Compound, Symmetry, Functional, Remark, Total magnetic moment [μB per formula unit]
Cr2SiBi, P-1, r2SCAN+rVV10, the magnetic order is undecided, 0.00
V3Fe, Pm-3n, DFT (r2SCAN), -, 0.00
Br₂H₆N₂, "R3̄m, #166", vdW-DF2, -, 0.00
HgS₄SiTl₂, "I4̄2m, #121", hybrid DFT (HSE06), -, 0.00
trigonal lithium metaniobate, -, DFT (r2SCAN), -, 0.00
Cl₃La₂Mn₂N₃, "P6̄m2, #187", DFT (r2SCAN), another spin order may be lower, 7.59
K3Cu2AuAs2, C2/m, r2SCAN+rVV10, -, 0.00
GaLiS₄Ti, "I4̄, #82", DFT (r2SCAN), -, 0.00
Ag₃NaTe₂, "P3̄m1, #164", HSEsol, -, 0.00
L12 Cu₃Pt, -, DFT (r2SCAN), -, 0.00
C₂CuNa, "P4/mmm, #123", r2SCANh, -, 0.00
FeHfTa₄, "C2/m, #12", DFT (r2SCAN), -, 0.38